According to r2SCAN, trigonal BaRhTaO6 (P312, #149) has an electron density of states mass of 12 m_e, an effective density of conduction states at 300 K of 1.1e+21 per cm³, a distance to the next conduction band of its spin of 0.26 eV, a hole mass of 4.7 m_e, a hole density of states mass of 8.2 m_e and an effective density of valence states at 300 K of 5.9e+20 per cm³. At the r2SCAN+U level, monoclinic K2FeP2O6 (C2/m, #12) shows an electron density of states mass of 12 m_e, an effective density of conduction states at 300 K of 1e+21 per cm³, a distance to the next conduction band of its spin of 0.07 eV, a hole mass of 19 m_e, a hole density of states mass of 17 m_e and an effective density of valence states at 300 K of 1.7e+21 per cm³. At the r2SCAN level, cubic La6Sb4O12Te3 (Fd-3m, #227) shows an electron density of states mass of 1.1 m_e, an effective density of conduction states at 300 K of 2.8e+19 per cm³, a distance to the next conduction band of 0.00 eV, a hole mass of 0.26 m_e, a hole density of states mass of 0.25 m_e and an effective density of valence states at 300 K of 3.1e+18 per cm³. At the r2SCAN+U+rVV10 level, orthorhombic ordered TiI0.5Cl2.5 (Amm2, #38) shows an electron density of states mass of 14 m_e, an effective density of conduction states at 300 K of 1.3e+21 per cm³, a distance to the next conduction band of its spin of 0.00 eV, a hole mass of 2.2 m_e, a hole density of states mass of 4.9 m_e and an effective density of valence states at 300 K of 2.7e+20 per cm³. At the r2SCAN+U+rVV10 level, orthorhombic Sr3MnBr8 (C222, #21) shows an electron density of states mass of 0.44 m_e, an effective density of conduction states at 300 K of 7.4e+18 per cm³, a distance to the next conduction band of its spin of 0.17 eV, a distance to the conduction bottom of the other spin of 0.07 eV, a hole mass of 5.2 m_e and a hole density of states mass of 5.4 m_e. At the r2SCAN level, BaAlH5 (Pna21) shows an electron density of states mass of 2.9 m_e, an effective density of conduction states at 300 K of 1.2e+20 per cm³, a distance to the next conduction band of 0.00 eV, a hole mass of 0.78 m_e, a hole density of states mass of 1.3 m_e and an effective density of valence states at 300 K of 3.6e+19 per cm³. At the r2SCAN+rVV10 level, monoclinic Sr2GaGeP (P21/m, #11) shows an electron density of states mass of 1.6 m_e, an effective density of conduction states at 300 K of 5.1e+19 per cm³, a distance to the next conduction band of 0.00 eV, a hole mass of 0.21 m_e, a hole density of states mass of 0.40 m_e and an effective density of valence states at 300 K of 6.3e+18 per cm³. According to r2SCAN+rVV10, C30H34Co2N4O8 (P-1) has an electron density of states mass of 13 m_e, an effective density of conduction states at 300 K of 1.1e+21 per cm³, a distance to the next conduction band of its spin of 0.04 eV, a distance to the conduction bottom of the other spin of 0.90 eV, a hole density of states mass of 12 m_e and an effective density of valence states at 300 K of 1e+21 per cm³. According to r2SCAN, monoclinic CaAu(SeO3)2 (C2/c, #15) has an electron density of states mass of 14 m_e, an effective density of conduction states at 300 K of 1.3e+21 per cm³, a distance to the next conduction band of its spin of 0.00 eV, a hole density of states mass of 19 m_e, an effective density of valence states at 300 K of 2.1e+21 per cm³ and a distance to the next valence band of its spin of 0.00 eV. At the r2SCAN+rVV10 level, C14H17ClN2OS2 (P-1) shows an electron density of states mass of 11 m_e, an effective density of conduction states at 300 K of 9.6e+20 per cm³, a distance to the next conduction band of 0.00 eV, a hole mass of 14 m_e, a hole density of states mass of 9.1 m_e and an effective density of valence states at 300 K of 6.8e+20 per cm³. At the r2SCAN+rVV10 level, tetragonal C12H10Br2Te (I41, #80) shows an electron density of states mass of 2.7 m_e, an effective density of conduction states at 300 K of 1.1e+20 per cm³, a distance to the next conduction band of 0.05 eV, a hole mass of 2.6 m_e, a hole density of states mass of 2.6 m_e and an effective density of valence states at 300 K of 1e+20 per cm³. According to r2SCAN+U, monoclinic Fe2P2O7 (iron(II) pyrophosphate) (C2/m, #12) has an electron density of states mass of 12 m_e, an effective density of conduction states at 300 K of 1.1e+21 per cm³, a distance to the next conduction band of its spin of 0.01 eV, a hole mass of 33 m_e, a hole density of states mass of 22 m_e and an effective density of valence states at 300 K of 2.6e+21 per cm³. According to r2SCAN+rVV10, triclinic C22H28Br2N4O2PdS2 (P-1, #2) has an electron density of states mass of 17 m_e, an effective density of conduction states at 300 K of 1.7e+21 per cm³, a distance to the next conduction band of 0.39 eV, a hole mass of 8.1 m_e, a hole density of states mass of 9.5 m_e and an effective density of valence states at 300 K of 7.4e+20 per cm³. According to r2SCAN, SmLuS3 (Cmcm) has an electron density of states mass of 0.57 m_e, an effective density of conduction states at 300 K of 1.1e+19 per cm³, a distance to the next conduction band of 0.82 eV, a hole mass of 0.71 m_e, a hole density of states mass of 0.85 m_e and an effective density of valence states at 300 K of 2e+19 per cm³. At the r2SCAN+rVV10 level, triclinic C24H18N4 (P-1, #2) shows an electron density of states mass of 4.0 m_e, an effective density of conduction states at 300 K of 2e+20 per cm³, a distance to the next conduction band of 0.75 eV, a hole mass of 14 m_e, a hole density of states mass of 11 m_e and an effective density of valence states at 300 K of 8.6e+20 per cm³. At the r2SCAN+rVV10 level, triclinic C26H16N4O4 (P-1, #2) shows an electron density of states mass of 5.7 m_e, an effective density of conduction states at 300 K of 3.4e+20 per cm³, a distance to the next conduction band of 1.82 eV, a hole mass of 6.1 m_e, a hole density of states mass of 4.6 m_e and an effective density of valence states at 300 K of 2.5e+20 per cm³. At the r2SCAN level, monoclinic Rb6Ge2O7 (P21/c, #14) shows an electron density of states mass of 0.41 m_e, an effective density of conduction states at 300 K of 6.6e+18 per cm³, a distance to the next conduction band of 1.65 eV, a hole mass of 5.6 m_e, a hole density of states mass of 4.9 m_e and an effective density of valence states at 300 K of 2.7e+20 per cm³. According to r2SCAN+rVV10, monoclinic TiSiTe6 (C2/m, #12) has an electron density of states mass of 1.3 m_e, an effective density of conduction states at 300 K of 3.8e+19 per cm³, a distance to the next conduction band of 0.21 eV, a hole mass of 0.34 m_e, a hole density of states mass of 1.3 m_e and an effective density of valence states at 300 K of 3.8e+19 per cm³. According to r2SCAN+rVV10, monoclinic AgInTeS (Cc, #9) has an electron density of states mass of 0.10 m_e, an effective density of conduction states at 300 K of 8e+17 per cm³, a distance to the next conduction band of 1.75 eV, a hole mass of 0.55 m_e, a hole density of states mass of 0.60 m_e and an effective density of valence states at 300 K of 1.2e+19 per cm³. According to r2SCAN, rhombohedral MgZr(BO3)2 (R-3, #148) has an electron density of states mass of 7.9 m_e, an effective density of conduction states at 300 K of 5.6e+20 per cm³, a distance to the next conduction band of 0.23 eV, a hole mass of 2.8 m_e, a hole density of states mass of 6.8 m_e and an effective density of valence states at 300 K of 4.4e+20 per cm³. According to r2SCAN+rVV10, monoclinic C10H18N8S2 (C2/c, #15) has an electron density of states mass of 2.5 m_e, an effective density of conduction states at 300 K of 1e+20 per cm³, a distance to the next conduction band of 0.13 eV, a hole mass of 10 m_e, a hole density of states mass of 10 m_e and an effective density of valence states at 300 K of 7.9e+20 per cm³. According to r2SCAN+U, BaMn2O3 (Immm) has an electron density of states mass of 0.45 m_e, an effective density of conduction states at 300 K of 7.6e+18 per cm³, a distance to the next conduction band of its spin of 0.92 eV, a hole mass of 1.6 m_e, a hole density of states mass of 5.0 m_e and an effective density of valence states at 300 K of 2.8e+20 per cm³. According to r2SCAN, orthorhombic NaYb2F7 (Cmm2, #35) has an electron density of states mass of 24 m_e, an effective density of conduction states at 300 K of 2.9e+21 per cm³, a distance to the next conduction band of its spin of 0.00 eV, a hole mass of 16 m_e, a hole density of states mass of 12 m_e and an effective density of valence states at 300 K of 1e+21 per cm³. At the r2SCAN level, SrSnB2S6 (R-3) shows an electron density of states mass of 1.1 m_e, an effective density of conduction states at 300 K of 3e+19 per cm³, a distance to the next conduction band of 1.56 eV, a hole mass of 1.1 m_e, a hole density of states mass of 2.1 m_e and an effective density of valence states at 300 K of 7.7e+19 per cm³. At the r2SCAN level, orthorhombic InBO3 (indium orthoborate) (Pnma, #62) shows an electron density of states mass of 0.44 m_e, an effective density of conduction states at 300 K of 7.4e+18 per cm³, a distance to the next conduction band of 2.36 eV, a hole mass of 5.3 m_e, a hole density of states mass of 9.9 m_e and an effective density of valence states at 300 K of 7.8e+20 per cm³. At the r2SCAN+rVV10 level, cubic CaTe (calcium telluride) (Pm-3m, #221) shows an electron density of states mass of 0.90 m_e, an effective density of conduction states at 300 K of 2.1e+19 per cm³, a distance to the next conduction band of 2.35 eV, a hole mass of 0.25 m_e, a hole density of states mass of 0.66 m_e and an effective density of valence states at 300 K of 1.3e+19 per cm³. At the r2SCAN level, orthorhombic NdYS3 (Pnma, #62) shows an electron density of states mass of 0.40 m_e, an effective density of conduction states at 300 K of 6.4e+18 per cm³, a distance to the next conduction band of 0.58 eV, a hole mass of 0.98 m_e, a hole density of states mass of 1.9 m_e and an effective density of valence states at 300 K of 6.5e+19 per cm³. According to r2SCAN+rVV10, monoclinic K2SrNpCl8 (P2/m, #10) has an electron density of states mass of 11 m_e, an effective density of conduction states at 300 K of 8.6e+20 per cm³, a distance to the next conduction band of its spin of 0.00 eV, a distance to the conduction bottom of the other spin of 0.97 eV, a hole mass of 1.7 m_e and a hole density of states mass of 1.7 m_e. According to r2SCAN, monoclinic Na4OsN3 (Cc, #9) has an electron density of states mass of 15 m_e, an effective density of conduction states at 300 K of 1.5e+21 per cm³, a distance to the next conduction band of its spin of 0.15 eV, a hole mass of 13 m_e, a hole density of states mass of 10 m_e and an effective density of valence states at 300 K of 8e+20 per cm³. At the r2SCAN+U level, monoclinic Bi2MgVO6 (P21/c, #14) shows an electron density of states mass of 2.4 m_e, an effective density of conduction states at 300 K of 9.4e+19 per cm³, a distance to the next conduction band of its spin of 0.03 eV, a distance to the conduction bottom of the other spin of 0.67 eV, a hole mass of 2.2 m_e and a hole density of states mass of 2.5 m_e. At the r2SCAN level, BaSc2S4 (Cmcm) shows an electron density of states mass of 0.63 m_e, an effective density of conduction states at 300 K of 1.3e+19 per cm³, a distance to the next conduction band of 0.17 eV, a hole mass of 0.95 m_e, a hole density of states mass of 0.92 m_e and an effective density of valence states at 300 K of 2.2e+19 per cm³. According to r2SCAN+U, Li5Ni3Mn2O10 (P-1) has an electron density of states mass of 11 m_e, an effective density of conduction states at 300 K of 9.2e+20 per cm³, a distance to the next conduction band of its spin of 1.46 eV, a hole mass of 5.6 m_e, a hole density of states mass of 9.9 m_e and an effective density of valence states at 300 K of 7.8e+20 per cm³.